Calculated properties

Within DFT (r2SCAN), K2LaNb5O15 (P4/mbm) (-1.2% biaxial strain in the (001) plane) is found to have a hole eff. mass (directional harmonic avg.) of 2.229 m0, a strain energy of 4.413 meV atom⁻¹ and a direction-averaged in-plane stress σip (positive for tension) of -4.441 GPa.
Within DFT (r2SCAN), ordered Mg0.5Zn0.5S0.25Se0.75 (R3m, rhombohedral) is found to have a hole eff. mass (directional harmonic avg.) of 0.462 m0.
Rb3AuI4 (Cmmm, orthorhombic) was studied in TASK, where its hole eff. mass (directional harmonic avg.) equals 1.499 m0.
Within DFT (PBEsol), Ag2MnZrSe4 (Fmm2, orthorhombic) is found to have a hole eff. mass (directional harmonic avg.) of 0.733 m0, an arithmetic mean of the Voigt and Reuss shear moduli of 6.82 GPa, a VRH Young's modulus of 19.67 GPa, a highest zone-center phonon frequency of the computed cell of 259.1 cm-1, a highest spin moment of any atom of 4.119 μB and a ν_VRH of 0.441.
AuInGeSe2S2 (C2) (-1.6% uniaxial strain along [100]) was studied in mTASK (remark: doubtful), where its hole eff. mass (directional harmonic avg.) equals 0.440 m0.
Within rMS-RPBEl, ordered Ba0.5Sr0.5Al1.5Ga0.5O4 (P3, trigonal) (remark: doubtful) is found to have a hole eff. mass (directional harmonic avg.) of 2.577 m0.
La3YS6 (P3m1) was studied in DFT (r2SCAN), where its hole eff. mass (directional harmonic avg.) equals 0.531 m0.
Within DFT (r2SCAN), MgSe (P4_2/mnm, tetragonal) is found to have a hole eff. mass (directional harmonic avg.) of 2.676 m0.
Within r2SCAN+D3(BJ), CaPdCl6 (R-3m, rhombohedral) is found to have a hole eff. mass (directional harmonic avg.) of 2.580 m0.
Within DFT (r2SCAN), ordered Li3AcAs0.5P1.5 (Cm, monoclinic) is found to have a hole eff. mass (directional harmonic avg.) of 0.421 m0, an arithmetic mean of the Voigt and Reuss shear moduli of 41.45 GPa, a VRH Young's modulus of 99.12 GPa, an enthalpy of mixing ΔH_mix from the P-3m1 end members Li3AcP2 and Li3AcAs2 of 1.969 meV atom⁻¹, a ν_VRH of 0.196 and an aggregate compressional wave velocity VP of 4.818 km s⁻¹.
Within MS1, BaHfS3 (R-3c, rhombohedral) (remark: doubtful) is found to have a hole eff. mass (directional harmonic avg.) of 0.382 m0.
ScNbO4 (Cmmm, orthorhombic) (uniaxial strain ∥ [100]: -0.8%) was studied in DFT (r2SCAN), where its hole eff. mass (directional harmonic avg.) equals 2.043 m0, its strain energy equals 1.165 meV atom⁻¹ and its stress along the uniaxial loading direction (positive for tension) equals -3.432 GPa.
PbLa2TiO6 (R-3, rhombohedral) was studied in DFT (PBEsol), where its hole eff. mass (directional harmonic avg.) equals 0.819 m0, its arithmetic mean of the Voigt and Reuss shear moduli equals 41.84 GPa, its VRH Young's modulus equals 110.5 GPa, its stiffness matrix element C11 equals 216.9 GPa and its stiffness matrix element C12 equals 108.6 GPa.
Within DFT (PBEsol), ordered Cd0.375Zn0.625S0.625Se0.375 (P3m1, trigonal) is found to have a hole eff. mass (directional harmonic avg.) of 0.342 m0, an arithmetic mean of the Voigt and Reuss shear moduli of 24.35 GPa, a VRH Young's modulus of 65.01 GPa, a stiffness matrix element C11 of 98.42 GPa and a stiffness matrix element C12 of 51.22 GPa.
Within DFT (r2SCAN), RbMgCuTe2 (I-4m2, tetragonal) (+3% strain along [110], no Poisson relaxation) (remark: doubtful) is found to have a hole eff. mass (directional harmonic avg.) of 0.729 m0.
ordered Sc0.375Ga0.125Al0.5N (Cm, monoclinic) (under biaxial strain of +2% in the (010) plane, other dimensions fixed) was studied in MS-B86bl, where its hole eff. mass (directional harmonic avg.) equals 1.216 m0.